Ga4CuMg5 (space group No. 123)
functional: r²SCAN
interband part of Im ε(ω) at a photon energy of 0.5 eV: 107
interband part of Im ε(ω) at a photon energy of 0.75 eV: 61
interband part of Im ε(ω) at a photon energy of 1 eV: 49
interband part of Im ε(ω) at a photon energy of 1.25 eV: 21
interband part of Im ε(ω) at a photon energy of 1.5 eV: 13
interband part of Im ε(ω) at a photon energy of 2 eV: 9.9

Zn5Pt4Pd (space group No. 123)
functional: r²SCAN
interband part of Im ε(ω) at a photon energy of 0.5 eV: 18
interband part of Im ε(ω) at a photon energy of 0.75 eV: 14
interband part of Im ε(ω) at a photon energy of 1 eV: 15
interband part of Im ε(ω) at a photon energy of 1.25 eV: 12
interband part of Im ε(ω) at a photon energy of 1.5 eV: 13
interband part of Im ε(ω) at a photon energy of 2 eV: 13

PbHgNa2 (space group No. 63)
functional: r²SCAN
interband part of Im ε(ω) at a photon energy of 0.5 eV: 20
interband part of Im ε(ω) at a photon energy of 0.75 eV: 46
interband part of Im ε(ω) at a photon energy of 1 eV: 46
interband part of Im ε(ω) at a photon energy of 1.25 eV: 40
interband part of Im ε(ω) at a photon energy of 1.5 eV: 28
interband part of Im ε(ω) at a photon energy of 2 eV: 19

BaNi4P2 (space group R-3m)
functional: r²SCAN
interband part of Im ε(ω) at a photon energy of 0.5 eV: 41
interband part of Im ε(ω) at a photon energy of 0.75 eV: 21
interband part of Im ε(ω) at a photon energy of 1 eV: 21
interband part of Im ε(ω) at a photon energy of 1.25 eV: 16
interband part of Im ε(ω) at a photon energy of 1.5 eV: 15
interband part of Im ε(ω) at a photon energy of 2 eV: 11

Zr5CuBi3 (space group P63/mcm)
functional: r²SCAN
interband part of Im ε(ω) at a photon energy of 0.5 eV: 65
interband part of Im ε(ω) at a photon energy of 0.75 eV: 39
interband part of Im ε(ω) at a photon energy of 1 eV: 31
interband part of Im ε(ω) at a photon energy of 1.25 eV: 24
interband part of Im ε(ω) at a photon energy of 1.5 eV: 22
interband part of Im ε(ω) at a photon energy of 2 eV: 19

CaLaCo4B4 (space group P4/mmm)
functional: r²SCAN
interband part of Im ε(ω) at a photon energy of 0.5 eV: 33
interband part of Im ε(ω) at a photon energy of 0.75 eV: 20
interband part of Im ε(ω) at a photon energy of 1 eV: 19
interband part of Im ε(ω) at a photon energy of 1.25 eV: 21
interband part of Im ε(ω) at a photon energy of 1.5 eV: 21
interband part of Im ε(ω) at a photon energy of 2 eV: 13

Pd3ZrSc (space group No. 12)
functional: r²SCAN
interband part of Im ε(ω) at a photon energy of 3 eV: 16
interband part of Im ε(ω) at a photon energy of 5 eV: 13

L21 InTiCu2
functional: r²SCAN
interband part of Im ε(ω) at a photon energy of 0.5 eV: 7.2
interband part of Im ε(ω) at a photon energy of 0.75 eV: 16
interband part of Im ε(ω) at a photon energy of 1 eV: 19
interband part of Im ε(ω) at a photon energy of 1.25 eV: 19
interband part of Im ε(ω) at a photon energy of 1.5 eV: 20
interband part of Im ε(ω) at a photon energy of 2 eV: 11

Pt4Pd2La2P (space group No. 139)
functional: r²SCAN
interband part of Im ε(ω) at a photon energy of 0.5 eV: 38
interband part of Im ε(ω) at a photon energy of 0.75 eV: 53
interband part of Im ε(ω) at a photon energy of 1 eV: 33
interband part of Im ε(ω) at a photon energy of 1.25 eV: 23
interband part of Im ε(ω) at a photon energy of 1.5 eV: 24
interband part of Im ε(ω) at a photon energy of 2 eV: 12

PdMo4Ti5 (space group No. 123)
functional: r²SCAN
interband part of Im ε(ω) at a photon energy of 0.5 eV: 117
interband part of Im ε(ω) at a photon energy of 0.75 eV: 60
interband part of Im ε(ω) at a photon energy of 1 eV: 55
interband part of Im ε(ω) at a photon energy of 1.25 eV: 34
interband part of Im ε(ω) at a photon energy of 1.5 eV: 24
interband part of Im ε(ω) at a photon energy of 2 eV: 19

Ir2NbTe6 (space group No. 12)
functional: r2SCAN+rVV10
interband part of Im ε(ω) at a photon energy of 3 eV: 14
interband part of Im ε(ω) at a photon energy of 5 eV: 8.2

PtNi2Sc5 (space group No. 140)
functional: r²SCAN
interband part of Im ε(ω) at a photon energy of 3 eV: 13
interband part of Im ε(ω) at a photon energy of 5 eV: 8.0